compound & space group & functional & result \\
\hline
Au$_{4}$Cu$_{5}$Sc & C2/m & DFT-r2SCAN & unit cell volume (Z = 2) 296.3 Å³ \\
Ba$_{4}$InO$_{8}$Sb & Cmmm & r²SCAN+rVV10 & unit cell volume (Z = 2) 459.8 Å³ \\
Ca$_{3}$Ge$_{4}$O$_{12}$Sr & Pm & DFT-PBEsol & unit cell volume 212.2 Å³; number of formula units Z 1; volume per atom 10.61 Å³ \\
NbV2Ir5 & Amm2 & MS1 & unit cell volume 224.4 Å³; number of formula units Z 2 \\
O$_{5}$Ru$_{2}$ & C222$_{1}$ & r²SCAN+rVV10 & unit cell volume 292.0 Å³; number of atoms in the cell 28 \\
GaAlAsSb & Pmm2 & DFT-PBE & unit cell volume (4 atoms) 107.2 Å³ \\
Ag5PdAl & P1 & DFT-PBEsol & unit cell volume 112.1 Å³; number of atoms in the cell 7 \\
O$_{4}$SnW & P2$_{1}$3 & DFT-r2SCAN & unit cell volume (Z = 4) 398.5 Å³ \\
Al$_{6}$As$_{6}$BiIn$_{2}$Sb & Cm & DFT-r2SCAN & unit cell volume 835.2 Å³; number of formula units Z 2 \\
K3LaPu2S6 & C2/m & r²SCAN+rVV10 & unit cell volume 658.3 Å³; number of atoms in the cell 24 \\
Ga$_{3}$Hf & Pm-3m & DFT-PBE & unit cell volume 69.40 Å³; number of atoms in the cell 4 \\
Cu$_{2}$SiSr & P6$_{3}$/mmc & DFT-r2SCAN & unit cell volume (8 atoms) 156.2 Å³ \\
YAu4Bi & F-43m & DFT-r2SCAN & unit cell volume (Z = 4) 508.1 Å³ \\
Ni$_{2}$V$_{3}$ & Fmmm & DFT-r2SCAN & unit cell volume (Z = 4) 239.1 Å³ \\
Cl$_{4}$CsH$_{2}$Rb & I422 & PET-OMat-S (machine-learned potential) & unit cell volume (16 atoms) 479.7 Å³ \\
LaCoCuSi2 & P4/nmm & DFT-PBEsol & unit cell volume (Z = 2) 160.2 Å³ \\